Calculated properties

We ran MACE-MPA-0 (machine-learned potential) on K₂LaNdO₄ (space group I4̄m2, no. 119) and found that its unit cell volume (Z = 2) is 288.0 Å³.
When bcc Cu is calculated with EAM (force field), the unit cell volume is 23.64 Å³ and the number of atoms in the cell is 2.
We ran DFT (PBEsol) on RbCdSbBr3Cl3 (space group P1) and found that its unit cell volume (9 atoms) is 311.2 Å³.
When ordered InGa₀.₅Al₀.₅O₃ (space group P6̄m2, no. 187) is calculated with DFT (PBE), the unit cell volume (10 atoms) is 115.8 Å³.
We ran DFT-LDA on SnSc₄Te₇ (space group P3̄m1, no. 164) and found that its unit cell volume (Z = 1) is 336.3 Å³.
We ran r2SCAN meta-GGA on NbO(PO₄) (space group P2₁/c, no. 14) and found that its unit cell volume (Z = 4) is 409.4 Å³.
When Hg₂GeSe₄ (space group I4̄2m, no. 121) is calculated with DFT (PBEsol), the unit cell volume (14 atoms) is 388.1 Å³.
When NaBaNb₂O₆ (space group P4/mmm, no. 123) is calculated with SevenNet-l3i5 (machine-learned potential), the unit cell volume is 136.3 Å³ and the number of atoms in the cell is 10.
We ran r2SCAN meta-GGA on PuAl₂Si₂ (space group Imma, no. 74) and found that its unit cell volume (Z = 4) is 338.6 Å³ and its volume per atom is 16.93 Å³.
When LaAlHfO₅ (space group C2/c, no. 15) is calculated with r2SCAN meta-GGA, the unit cell volume is 419.3 Å³ and the number of atoms in the cell is 32.
We ran HSE06 hybrid DFT on K₂PoO₃ (space group P31m, no. 157) and found that its unit cell volume (6 atoms) is 119.0 Å³ and its volume per atom is 19.84 Å³.
We ran r2SCAN+rVV10 on C14H15Cl2NS (space group P-1) and found that its unit cell volume (66 atoms) is 677.8 Å³.
When wurtzite CdS (space group P63mc) is calculated with Stillinger-Weber (force field), the unit cell volume (Z = 2) is 99.33 Å³.
We ran rev-vdW-DF2 on Pb₅C₄Ge (space group R3m, no. 160) and found that its unit cell volume (hexagonal axes) is 641.8 Å³ and its number of atoms in the cell is 30.
When Hf₃Sc₃Mn₂Ru₄ (space group I4/mmm, no. 139) is calculated with DFT (PBEsol), the unit cell volume (Z = 2) is 385.0 Å³.
We ran DFT-LDA on CaCP2 (space group R-3m) and found that its unit cell volume (hexagonal axes, Z = 3) is 304.2 Å³.
We ran PET-OMat-S (machine-learned potential) on ordered NbW₀.₅Mo₀.₅C₂ (space group Cm, no. 8) and found that its unit cell volume (16 atoms) is 177.8 Å³ and its volume per atom is 11.11 Å³.
When ScHfAg (space group Cmcm, no. 63) is calculated with r2SCAN meta-GGA, the unit cell volume (Z = 4) is 248.0 Å³.
When CdZn₂STeSe (space group Cm, no. 8) is calculated with PET-MAD-S 1.6 (machine-learned potential), the unit cell volume (Z = 4) is 610.3 Å³.
We ran r2SCAN meta-GGA on MgMnCuPt (space group F4̄3m, no. 216) (remark: not the ground state) and found that its unit cell volume is 235.9 Å³ and its number of formula units Z is 4.
When SmS (space group Fm3̄m, no. 225) is calculated with PET-OMat (a learned potential that was trained on PBE), at its own relaxed structure and not DFT's, the unit cell volume is 181.7 Å³ and the number of formula units Z is 4.
We ran r2SCAN meta-GGA on CuAu₃I₄ (space group P4̄3m, no. 215) and found that its unit cell volume is 256.1 Å³ and its number of atoms in the cell is 8.
When Sm₂Ti₂O₅S₂ (space group I4/mmm, no. 139) is calculated with DFT (PBE), the unit cell volume (22 atoms) is 341.9 Å³.
When TaNbMo₂ (space group P2/m, no. 10) is calculated with DFT (PBEsol), the unit cell volume is 65.26 Å³ and the number of formula units Z is 1.
We ran r2SCAN meta-GGA on Sn₃WO₆ (space group P1, no. 1) and found that its unit cell volume (Z = 2) is 318.2 Å³.
When rock-salt BaSe (space group Fm-3m) is calculated with MS2, the unit cell volume is 290.6 Å³ and the number of atoms in the cell is 8.
We ran r2SCAN+rVV10 on Ba₅BeB₂N₆ (space group I4/mmm, no. 139) and found that its unit cell volume is 545.4 Å³ and its number of atoms in the cell is 28.
When W2Ru3Al3 (space group P-6m2) is calculated with HSE06 hybrid DFT, the unit cell volume is 114.1 Å³ and the number of atoms in the cell is 8.
We ran DFT (PBE) on LaRuSi (space group I41md) and found that its unit cell volume is 260.9 Å³ and its number of formula units Z is 4.
We ran PET-OMAD-S+D3(BJ) (machine-learned potential) on ordered In₀.₁₂₅Ga₀.₈₇₅Se₀.₅S₀.₅ (space group Cm, no. 8) and found that its unit cell volume (32 atoms) is 709.7 Å³.
When Fe₃Pd₁₂Zn (space group P4/mmm, no. 123) is calculated with r2SCAN meta-GGA, the unit cell volume is 230.6 Å³, the number of atoms in the cell is 16 and the volume per atom is 14.41 Å³.
We ran MACE-MPA-0 (machine-learned potential) on InAl₂Sb₃ (space group Cm, no. 8) and found that its unit cell volume is 381.9 Å³ and its number of atoms in the cell is 12.